Simulation summary

Q: What does r2SCAN+rVV10 give for RbYSeS (P63mc, No. 186)?
A: The average Bader volume of Rb is 27.7 Å³, the average Bader volume of Y is 15.0 Å³, the average Bader volume of Se is 37.2 Å³ and the average Bader volume of S is 34.0 Å³.

Q: What does MACE-MPA-0 (machine-learned potential) give for VTaGe (I4/mmm, No. 139)?
A: The cell volume per atom is 17 A^3/atom.

Task: estimate the DFT (r2SCAN) result for Sr4Pt3Au (Pmm2).
Answer: elastic stiffness constant C11 73.5 GPa, elastic stiffness constant C12 40.9 GPa, elastic stiffness constant C13 33.5 GPa, elastic stiffness constant C22 83.1 GPa, elastic stiffness constant C23 46.6 GPa and elastic stiffness constant C33 88.3 GPa

Q: What does r2SCAN+D3(BJ) give for GeH3BCl5PPb (P21/m, No. 11) (external pressure of 1 GPa)?
A: The me* is 1.06 m0.

Task: estimate the hybrid DFT (HSE06) result for Al2SbAs (P-4m2).
Answer: computed energy gap 1.3 eV

Task: estimate the DFT (r2SCAN) result for AgAl3P2Se2 (P-4m2).
Answer: formation energy per atom -0.7 eV atom⁻¹

Q: What does LDA+SOC give for HfPtS3Te (P3m1, No. 156) (remark: doubtful: the gap is so narrow that the bands may be crossed or inverted)?
A: The computed energy gap is 0.1 eV.

Task: estimate the DFT (r2SCAN) result for In5Te (Cm).
Answer: density 6.68 g/cm³, ΔE vs. competing phases 68 meV/atom and density of states at the Fermi level 0.38 per eV per atom

Task: estimate the hybrid DFT (HSE06) result for the Va_Sr defect in rocksalt strontia.
Answer: (−/2−) level relative to the valence band maximum 0.88 eV and (−/2−) level's depth below the conduction band minimum 3.92 eV

Task: estimate the DFT (r2SCAN) result for Y2IrGe2 (C2/m, No. 12).
Answer: ε2 at 0.5 eV excluding the intraband (Drude) term 39, ε2 at 0.75 eV excluding the intraband (Drude) term 30, ε2 at 1 eV excluding the intraband (Drude) term 22, ε2 at 1.25 eV excluding the intraband (Drude) term 19, ε2 at 1.5 eV excluding the intraband (Drude) term 15 and ε2 at 2 eV excluding the intraband (Drude) term 16

Task: estimate the r2SCAN+rVV10 result for non-crystalline Ge47S53 (remark: a learned potential made the glass).
Answer: density 3.500 g/cm³, Young modulus 32.415 GPa, average atomic coordination 2.900, average distance between bonded atoms 2.351 Å and energy of formation -0.188 eV atom⁻¹

Q: What does r2SCAN+rVV10 give for C9H15N5O3 (P-1, No. 2)?
A: The modulus of rigidity is 7.4 GPa, the Young modulus is 19.5 GPa, the Poisson's ratio (μ) is 0.32, the density is 1.58 g/cm³, the bulk modulus B is 16.2 GPa and the universal elastic anisotropy index is 6.0.